Computed values

[r2SCAN with spin-orbit coupling] defect chalcopyrite HgAl2Se4 (I-4): valence-band-edge valley splitting calculated with r²SCAN = 0.000 meV
[r2SCAN with spin-orbit coupling] Rb2LaSbSe4 (Cm): valence-band-edge valley splitting calculated with r²SCAN = 15 meV